r2SCAN predicts that Ba6Au2Al [Immm] has a mean atoms-in-molecules (AIM) basin volume for Ba of 37.9 Å3, a mean atoms-in-molecules (AIM) basin volume for Au of 41.9 Å3 and a mean atoms-in-molecules (AIM) basin volume for Al of 60.1 Å3.
r2SCAN+rVV10 gives tetraphosphorus trisulfide diiodide [P-1] a mean atoms-in-molecules (AIM) basin volume for P of 21.2 Å3, a mean atoms-in-molecules (AIM) basin volume for S of 28.3 Å3 and a mean atoms-in-molecules (AIM) basin volume for I of 45.0 Å3.
r2SCAN+rVV10 gives Cs3Tl3CdBr8 [R-3m] a mean atoms-in-molecules (AIM) basin volume for Cs of 39.1 Å3, a mean atoms-in-molecules (AIM) basin volume for Tl of 34.1 Å3, a mean atoms-in-molecules (AIM) basin volume for Cd of 17.5 Å3 and a mean atoms-in-molecules (AIM) basin volume for Br of 40.7 Å3.
r2SCAN gives MgCd3O4 [Cmmm] a mean atoms-in-molecules (AIM) basin volume for Mg of 5.0 Å3, a mean atoms-in-molecules (AIM) basin volume for Cd of 13.6 Å3 and a mean atoms-in-molecules (AIM) basin volume for O of 13.0 Å3.